Calculated properties

triclinic RbMgAsBrCl5 in P1, No. 1 | BEEF-vdW | cell volume: 285.0 Å³ | number of atoms in the cell: 9
hexagonal PaRhAs in P63/mmc, No. 194 | r2SCAN | cell volume (6 atoms): 117.8 Å³
monoclinic AlTe in C2/m, No. 12 | r2SCAN+D3(BJ) | cell volume: 251.3 Å³ | number of formula units Z: 4 | volume per atom: 31.41 Å³
In3GaAlSb5 in Imm2 | PBEsol | cell volume: 644.5 Å³ | number of formula units Z: 2 | volume per atom: 32.23 Å³
orthorhombic Pd2Ag2Al in Fmmm, No. 69 | HSE06 | cell volume: 313.6 Å³ | number of atoms in the cell: 20
triclinic Fe4O5F in P1, No. 1 | r2SCAN+U | cell volume (Z = 1): 105.4 Å³
orthorhombic Y4PbPTe2 in Imma, No. 74 | BEEF-vdW | cell volume: 915.9 Å³ | number of formula units Z: 4
hexagonal CdS in P63mc, No. 186 | r2SCAN | cell volume (Z = 4): 203.7 Å³ | volume per atom: 25.47 Å³